DFT results

Formula  Symmetry  Theory  Result
1T-HfTe2  P-3m1, trigonal  vdW-DF3-opt2  unit cell volume (Z = 1) 89.96 Å³
Zn2SI2  P-3m1, trigonal  r²SCAN+rVV10  unit cell volume (10 atoms) 289.2 Å³
Gd2AsTe  I41/amd, tetragonal  r2SCAN meta-GGA  cell volume V 445.6 Å³; number of atoms in the cell 16; volume per atom 27.85 Å³
NbSSe  R3m, rhombohedral  r²SCAN+D3(BJ)  cell volume (hexagonal axes, 18 atoms) 372.6 Å³; volume per atom 20.70 Å³
Ta9Sn2Pb  C2/m  HSE06 hybrid DFT  cell volume 448.1 Å³; number of formula units Z 2
Zr2NH  P3m1, trigonal  r2SCAN meta-GGA  unit cell volume (4 atoms) 50.12 Å³
Mn8SrBa15I48  P1, triclinic  r²SCAN+U+rVV10  volume of the unit cell 2862 Å³; number of formula units Z 1
MgCd3Te3S  Cm  r2SCAN meta-GGA  conventional cell volume (16 atoms) 512.1 Å³
ZnMgC  F-43m, cubic  r2SCAN meta-GGA  cell volume (Z = 4) 144.7 Å³
Li2PbIn  Fm-3m  PBEsol+D3(BJ)  cell volume (16 atoms) 300.8 Å³
SnBaF6  Fm-3m, cubic  PBEsol+D3  unit cell volume (Z = 4) 754.3 Å³
VAgRb2S4  Fddd, orthorhombic  GGA-PBE  volume of the unit cell (64 atoms) 1906 Å³
TiHgO3  R-3, rhombohedral  vdW-DF3-opt2  unit-cell volume (hexagonal axes, Z = 6) 375.4 Å³
C16H4I4N4  P-1, triclinic  HSE06+D3  unit-cell volume 444.6 Å³; number of formula units Z 1
SnZn5Ir6  Immm, orthorhombic  r2SCAN meta-GGA  unit-cell volume (24 atoms) 337.7 Å³; volume per atom 14.07 Å³
Ca2K2Ge2O7  P-31m, trigonal  r2SCAN meta-GGA  unit cell volume 188.4 Å³; number of atoms in the cell 13; volume per atom 14.49 Å³
BiLaO3  P-3m1, trigonal  GGA-PBEsol  unit-cell volume (10 atoms) 155.5 Å³
Mg3TeSe2  Cc  r²SCAN+rVV10  cell volume V 679.0 Å³; number of formula units Z 4; volume per atom 28.29 Å³
CuHo2B8O16  Pbam, orthorhombic  r²SCAN+U  volume of the conventional unit cell (Z = 2) 525.4 Å³
RbB6  Pm-3m, cubic  r2SCAN meta-GGA  volume of the unit cell 77.42 Å³; number of formula units Z 1
CaAsO3  Fm-3m, cubic  AM05  volume of the unit cell 467.2 Å³; number of formula units Z 8
C17H15BrO2S  P-1, triclinic  r²SCAN+rVV10  cell volume (Z = 2) 708.5 Å³
Zr5V  C2/m  HSE06 hybrid DFT  conventional cell volume 258.8 Å³; number of atoms in the cell 12; volume per atom 21.57 Å³
AlSb  P42/mnm, tetragonal  DFT-LDA  unit-cell volume (8 atoms) 242.4 Å³
SnMgAsP  I212121, orthorhombic  r2SCAN meta-GGA  unit cell volume (16 atoms) 419.8 Å³
Sn2In4ZnCdAs8  P-42m, tetragonal  HSE06+D3  cell volume V 424.5 Å³; number of formula units Z 1
PtPd2CoTe6  R-3, rhombohedral  r²SCAN+rVV10  unit cell volume (hexagonal axes) 684.5 Å³; number of formula units Z 3; volume per atom 22.82 Å³
GaIr4Fe2Li  P4/mmm, tetragonal  r2SCAN meta-GGA  unit cell volume (8 atoms) 105.8 Å³
1T-Sc2CCl2  -  r²SCAN+rVV10  cell volume 90.18 Å³; number of atoms in the cell 5
Mg2KCsF6  P63/mmc, hexagonal  r2SCAN meta-GGA  cell volume 295.4 Å³; number of formula units Z 2
Nd2Sn2O7  Fd-3m  r2SCAN meta-GGA  unit cell volume (88 atoms) 1196 Å³
stannite SnCoCu2S4  -  DFT-LDA  cell volume V (Z = 2) 286.7 Å³